compound; space group; system; theory; remark; conduction-band effective mass [m_e]
Ba5S4Se; C2/m; -; r²SCAN; doubtful; 0.44
SrHfS3; Pmc21; -; r²SCAN; -; 0.33
Cs₂RbInAs₂; Ibam, #72; -; r²SCAN+rVV10; -; 0.19
Ba2NiZrS5; Cmc21; -; r²SCAN+rVV10; -; 0.64
Bi₂HfS₅; Cmcm, #63; -; r²SCAN+rVV10; -; 0.74
LaAgNb2O7; I-4m2; -; r²SCAN; -; 0.57
Mg2Cd2ZnTe5; Imm2; -; vdW-DF-cx; -; 0.11
NaCa2AcO4; I4/mmm; -; r²SCAN; -; 0.66
CaAl₂Te₄; I422, #97; (110) biaxial strain, ε_∥ = +3%, ε_⊥ = 0; HSE06; -; 0.30
Fe₅O₄F₈; Cmmm, #65; -; r²SCAN+U; -; 1.70
CoGaSe3; Pnma; -; r²SCAN; -; 1.60
NiFeS4; P21/c; -; r²SCAN; -; 1.30